DFT results

Mg3Pd3Ga2(110) surface (Cmcm), 7.7 Å thin film by r2SCAN => electron work function 3.89 eV
CuAl2Cr3Se8 (R3m), at 300 kelvin by r2SCAN => 50% thermal conductivity accumulation frequency at 100 nm grain size 59 cm-1, 90% thermal conductivity accumulation frequency at 100 nm grain size 127 cm-1
Ba6Bi3P (P2_1/c) by r2SCAN+rVV10 => mean Ba Bader volume 35.1 Å3, mean Bi Bader volume 69.1 Å3, mean P Bader volume 45.6 Å3
C2/m Pt3Si(10-1) on F-43m ZnSe(110) by r2SCAN+rVV10 with HSE06 band edges (remark: this method failed a lab check: a barrier's change between two metals on one substrate) => n-type Schottky barrier 1.14 eV, p-type Schottky barrier 1.20 eV